Simulation summary

- BaF5Sc [P4/mmm]: LDA electron band mass 3.03 mₑ